Crystal & Space group & Case & Theory & Result \\
\hline
Ti$_2$NiPd & Pm & - & DFT (r2SCAN) & magnetic moment 0.00 Bohr magnetons per atom \\
SnO$_2$(100) covered by MgF$_2$(101), lattice match 3 & - & - & r²SCAN+rVV10 & ideal work of separation 1.46 J/m²; closest atomic contact across the interface 1.99 angstrom; interfacial dipole shift -1.14 eV \\
CaHg2TeO6 & R-3 & - & DFT (r2SCAN) & energy spacing of the two uppermost valence bands 0.00 eV \\
WSF$_4$ & Pca2$_1$ & - & r²SCAN+U+rVV10 & n(W 5d) per atom summed over filled states 3.3; W 5d-band center vs. VBM (occupied states) -4.24 eV; n(S 3p) per atom summed over filled states 4.2; S 3p-band center vs. VBM (occupied states) -0.94 eV; n(F 2p) per atom summed over filled states 5.5; F 2p-band center vs. VBM (occupied states) -4.06 eV \\
urusovite CuAlO(AsO$_4$) & - & 300 K & DFT (r2SCAN) & κ$_L$ 7.1 W/(m K); lattice thermal conductivity κ$_{pure}$ of isotopically pure material 7.1 W/(m K); lattice thermal conductivity at a grain size of 100 nm 4.2 W/(m K); thermal diffusivity of the lattice 3.2 mm²/s; ρc_v 2.23 MJ/(m³ K); anharmonic linewidth/frequency (heat-capacity-weighted, %) 1.4 \\
C30H26N4S4 & P-1 & - & r²SCAN+rVV10 & distance between the nearest carbon and hydrogen atoms 1.08 angstrom; distance between the nearest carbon and nitrogen atoms 1.33 angstrom; smallest carbon–carbon separation d$_{min}$ 1.38 angstrom; distance between the nearest carbon and sulfur atoms 1.76 angstrom \\
hexagonal perovskite Ba3CeRu2O9 & - & - & DFT (r2SCAN) & average net Bader charge per Ba atom 1.61 e; average net Bader charge per Ce atom 2.27 e; average net Bader charge per Ru atom 1.78 e; average net Bader charge per O atom -1.18 e \\
Cs$_2$PtC$_2$ & P$\bar{3}$m1 & - & DFT (r2SCAN) & modulus of rigidity (G) 15.5 GPa; Young's modulus 40.9 GPa; Poisson's ratio 0.32; mass per unit volume 5.51 g/cm³; hydrostatic bulk modulus 26.8 GPa; elastic anisotropy index Aᵁ 16 \\
Co$_2$Cu$_5$Ni$_5$ & C2/m & +1.5% biaxial strain parallel to (001), zero out-of-plane strain & PET-OMat-S (machine-learned potential) & energy difference ΔE with respect to the unstrained lattice 5.738 meV per atom; mean in-plane stress (negative in compression) 5.285 GPa \\
RbHf6Si6Sb4Te2 & I4/mmm & - & r²SCAN+rVV10 & mass per unit volume 8.53 g/cm³; cohesion energy 5.20 eV/atom; total density of states (TDOS) at E$_F$ 0.273 per eV per atom \\
Ba$_4$LaTiNb$_3$O$_{15}$ & P3m1 & - & hybrid DFT (HSE06) & computed band gap E$_g$ 4.09 eV \\
GdAu$_2$Si$_2$ & I4/mmm & (100) facet, film 6.3 angstroms in thickness & DFT-PBEsol & computed band gap E$_g$ 0.00 eV \\